Calculated properties

formula  space group  system  theory  remark  result
monoclinic La<sub>4</sub>InGe  P2<sub>1</sub>/m, monoclinic  -  r2SCAN meta-GGA  -  formation energy from the elements -0.59 eV per atom
CsScSe2  P63/mmc  -  HSE06 hybrid DFT  -  calculated smallest direct gap 3.00 eV; calculated electronic band gap E<sub>g</sub> with SOC included 2.08 eV
NiCO3  Pnma  -  r²SCAN+U  -  EFG tensor eigenvalue V<sub>zz</sub> for Ni -1.30 ×10²¹ V/m²; η<sub>Q</sub>(Ni) 0.61; magnitude of the Ni quadrupole coupling constant 5.10 MHz; frequency of the uppermost Ni NQR line 2.70 MHz; EFG tensor eigenvalue V<sub>zz</sub> for C 3.26 ×10²¹ V/m²; η<sub>Q</sub>(C) 0.01
orthorhombic Sc<sub>5</sub>Pd<sub>2</sub>Ga<sub>5</sub>  Immm, orthorhombic  -  r²SCAN, quasi-harmonic to first order  -  mean linear thermal expansion coefficient at 300 K from r2SCAN 13.1 ppm/°C; average linear thermal expansion coefficient from 300 to 1000 K calculated with r2SCAN 13.8 ppm/°C; average Grüneisen parameter at 300 K (r2SCAN) 1.73; thermal pressure coefficient αK_T at 300 K calculated with r²SCAN 3.75 MPa/K
monoclinic Ca<sub>3</sub>(SeO<sub>4</sub>)(TeO<sub>3</sub>)<sub>2</sub>  P2<sub>1</sub>, monoclinic  -  HSE06 hybrid DFT  -  ε<sub>∞</sub> 3.05; index of refraction 1.75; birefringence Δn 0.078; sub-bandgap reflectance 0.074; electronic polarizability volume 24.2 Å³ per formula unit
monoclinic CuNbO<sub>3</sub>  P2<sub>1</sub>/c, monoclinic  -  HSE06 hybrid DFT  -  ε<sub>∞</sub> 6.61; index of refraction 2.57; birefringence Δn 0.163; sub-bandgap reflectance 0.194; electronic polarizability volume 8.60 Å³ per formula unit
orthorhombic LaNi  Cmcm, orthorhombic  (010)-oriented surface, non-spin-polarized  r2SCAN meta-GGA  -  vacuum work function 2.32 eV
HfTiNiSi2  I-4m2  (100) surface, 5.7 Å film  GAM  -  vacuum work function 3.93 eV
trigonal CsFe<sub>3</sub>Te<sub>3</sub>  P-3, trigonal  -  r²SCAN+rVV10  -  magnetic moment 0.00 μ_B/atom
triclinic SnVO(PO<sub>4</sub>)  P-1, triclinic  (001)-oriented surface, terminated by SnO over O, from the bulk band edges  HSE06 hybrid DFT  -  CBM depth below vacuum 3.02 eV
rhombohedral HfTi<sub>2</sub>C<sub>2</sub>  R-3m, rhombohedral  -  r2SCAN meta-GGA  -  electronic density of states N(E<sub>F</sub>) with SO coupling 0.56 per eV per atom; atomization energy per atom with SOC 6.95 eV per atom
hexagonal Al<sub>2</sub>Mo<sub>3</sub>N<sub>6</sub>  P6<sub>3</sub>/mcm, hexagonal  -  r²SCAN+rVV10  -  magnetic moment 0.00 μ_B/atom
monoclinic Ca<sub>4</sub>PBr<sub>5</sub>  C2/m, monoclinic  -  GGA-PBEsol  doubtful  hole effective mass (harmonic mean over directions) 0.788 m_e
orthorhombic BaIn  Cmcm, orthorhombic  -  GGA-PBEsol  -  calculated density 5.49 g/cm^3; energy relative to competing phases 58 meV/atom; total DOS at the Fermi energy 0.76 per eV per atom
monoclinic Cu<sub>3</sub>Nb(PO<sub>4</sub>)<sub>4</sub>  Pm, monoclinic  -  r2SCAN meta-GGA  has imaginary modes; may be too low, without LO-TO splitting  max. phonon frequency 1233 1/cm
tetragonal Ca<sub>2</sub>Pt<sub>4</sub>AgGe<sub>3</sub>  P-4m2, tetragonal  -  r2SCAN meta-GGA  -  DOS at the Fermi level 0.49 per eV per atom